{"compound": "δ-ZnAu2C4N4", "space_group": "#15", "method": "r2SCAN", "mean Zn Bader volume [Å³]": 11.3, "mean Au Bader volume [Å³]": 28.0, "mean C Bader volume [Å³]": 11.7, "mean N Bader volume [Å³]": 20.7}
{"compound": "tetragonal ZnRh5Ti4", "space_group": "#123", "method": "r2SCAN", "mean Ti Bader volume [Å³]": 9.3, "mean Rh Bader volume [Å³]": 19.1, "mean Zn Bader volume [Å³]": 11.6}
{"compound": "CaCu5-type Ni5Y", "method": "r2SCAN", "mean Y Bader volume [Å³]": 14.0, "mean Ni Bader volume [Å³]": 13.1}
{"compound": "monoclinic LaKGeS4", "space_group": "#4", "method": "r2SCAN+rVV10", "mean K Bader volume [Å³]": 21.7, "mean La Bader volume [Å³]": 21.0, "mean Ge Bader volume [Å³]": 12.2, "mean S Bader volume [Å³]": 32.1}
{"compound": "hexagonal GaAu2Mg3Y3", "space_group": "#189", "method": "r2SCAN", "mean Y Bader volume [Å³]": 17.4, "mean Mg Bader volume [Å³]": 8.2, "mean Au Bader volume [Å³]": 41.7, "mean Ga Bader volume [Å³]": 44.0}
{"compound": "MgRuSn2", "space_group": "Cmcm", "method": "r2SCAN", "mean Mg Bader volume [Å³]": 6.8, "mean Ru Bader volume [Å³]": 24.2, "mean Sn Bader volume [Å³]": 24.1}
{"compound": "monoclinic SrFePO4F2", "space_group": "#14", "method": "r2SCAN+U", "mean Sr Bader volume [Å³]": 16.9, "mean Fe Bader volume [Å³]": 7.3, "mean P Bader volume [Å³]": 2.7, "mean O Bader volume [Å³]": 14.3, "mean F Bader volume [Å³]": 12.6}
{"compound": "ZrMnGa", "space_group": "Imma", "method": "r2SCAN", "mean Zr Bader volume [Å³]": 16.7, "mean Mn Bader volume [Å³]": 15.8, "mean Ga Bader volume [Å³]": 18.6}
{"compound": "monoclinic C15H12O2", "space_group": "#4", "method": "r2SCAN+rVV10", "mean C Bader volume [Å³]": 10.1, "mean H Bader volume [Å³]": 6.4, "mean O Bader volume [Å³]": 16.3}
{"compound": "monoclinic Fe2ZnCuBa2F14", "space_group": "#15", "method": "r2SCAN+U", "mean Ba Bader volume [Å³]": 22.9, "mean Cu Bader volume [Å³]": 9.0, "mean Zn Bader volume [Å³]": 9.2, "mean Fe Bader volume [Å³]": 7.2, "mean F Bader volume [Å³]": 13.2}
{"compound": "orthorhombic PdKRbAs", "space_group": "#40", "method": "r2SCAN+rVV10", "mean Rb Bader volume [Å³]": 27.4, "mean K Bader volume [Å³]": 22.3, "mean Pd Bader volume [Å³]": 29.2, "mean As Bader volume [Å³]": 35.6}
{"compound": "orthorhombic Cu2Ca2Ge3", "space_group": "#63", "method": "r2SCAN", "mean Ca Bader volume [Å³]": 13.5, "mean Cu Bader volume [Å³]": 15.9, "mean Ge Bader volume [Å³]": 24.5}